Calculations on Ge$_2$As$_2$O (Cmc2$_1$) with SevenNet-l3i5 (machine-learned potential) yield a unit-cell volume of 470.1 Å³ and a number of atoms in the cell of 20.
With GGA-PBEsol, we obtain for PdCo$_7$Si$_4$ (Pmm2) a cell volume V (12 atoms) of 130.9 Å³.
Calculations on PS2 (C2/m) with PET-OMAD-S+D3(BJ) (machine-learned potential) yield a volume of the unit cell of 225.6 Å³, a number of atoms in the cell of 12 and a volume per atom of 18.80 Å³.
Calculations on Sr$_3$ZrTi$_2$O$_9$ (P4/mmm) with r²SCAN yield a unit cell volume of 192.1 Å³, a number of formula units Z of 1 and a volume per atom of 12.81 Å³.
With SevenNet-l3i5 (machine-learned potential), we obtain for Ag3GeTe4 (Pmn21) a volume of the unit cell (16 atoms) of 514.7 Å³.
With r²SCAN+rVV10, we obtain for Ba3Pd4Bi4 (Immm) a cell volume of 636.2 Å³ and a number of atoms in the cell of 22.
With GGA-PBEsol, we obtain for HgZn4Se2S2Te (Pm) a unit cell volume (20 atoms) of 464.0 Å³ and a volume per atom of 23.20 Å³.
With PBE+D3(BJ), we obtain for MoWS$_3$Se (P3m1) a unit cell volume of 107.5 Å³ and a number of formula units Z of 1.
With GGA-PBEsol, we obtain for AlGaN$_2$ (P3m1) a unit-cell volume of 43.68 Å³ and a number of formula units Z of 1.
Calculations on zinc-blende ZnSe (F-43m) with PET-OMat-S (machine-learned potential) yield a cell volume of 189.1 Å³ and a number of atoms in the cell of 8.
With HSE06+D3, we obtain for ZrS$_2$Cl$_2$ (P-1) a cell volume (10 atoms) of 227.2 Å³.
Calculations on InAl$_4$As$_4$Sb (I-4m2) with PET-MAD-S 1.6 (machine-learned potential) yield a unit cell volume (20 atoms) of 504.6 Å³.
With CHGNet 0.3.0+D3(BJ) (machine-learned potential), we obtain for MgAgP (Pnma) a unit-cell volume (Z = 4) of 202.9 Å³.
With r²SCAN, we obtain for MgZnGa (P6$_3$mc) a unit-cell volume (Z = 2) of 105.2 Å³.
Calculations on TaReS$_3$Se (P3m1) with r²SCAN+D3(BJ) yield a cell volume of 115.6 Å³ and a number of atoms in the cell of 6.
With r²SCAN, we obtain for Na$_3$BiO$_4$ (P2/c) a cell volume V of 206.2 Å³ and a number of atoms in the cell of 16.
With r²SCAN, we obtain for Sc$_2$O (I4$_1$/amd) a cell volume V (Z = 4) of 186.6 Å³.
Calculations on GeSb$_7$ (Pm) with r²SCAN yield a cell volume of 245.2 Å³ and a number of atoms in the cell of 8.
With optB86b-vdW, we obtain for InSb$_2$Se (C2/m) a volume of the unit cell (Z = 4) of 465.4 Å³.
With GGA-PBE, we obtain for TiAl (P-6m2) a volume of the unit cell of 33.35 Å³ and a number of formula units Z of 1.
With PET-OMat-S (machine-learned potential), we obtain for ordered CsBr$_{0.25}$Cl$_{0.75}$ (Im-3m) a unit cell volume of 618.2 Å³ and a number of atoms in the cell of 16.
Calculations on ordered Na$_{0.75}$Li$_{0.25}$O (Amm2) with HSE yield a unit cell volume of 223.0 Å³, a number of atoms in the cell of 16 and a volume per atom of 13.94 Å³.
Calculations on SrLiBi (P-6m2) with GGA-PBEsol yield a unit cell volume (3 atoms) of 88.34 Å³.
With GGA-PBE, we obtain for GeHgNa₂O₄ (Pmm2) a unit cell volume (8 atoms) of 101.3 Å³.